First-principles data

Crystal & Symmetry & Method & Calculated least direct gap [eV] \\
\hline
trigonal CaAg2Se2 & P-3m1 & HSE06 & 1.49 \\